Computed values

Within GFN1-xTB (tight binding), InAlPAs in R3m (at 2 GPa) is found to have a volume of 23.0 Å³/atom.
Mg3PtIn3 in P63/mmc, #194 was studied in DFT-r2SCAN, where its states at the Fermi level per eV per atom of its element (Pt 5d) equals 0.15, its states at the Fermi level per eV per atom of its element (In 5s) equals 0.094 and its states at the Fermi level per eV per atom of its element (In 5p) equals 0.39.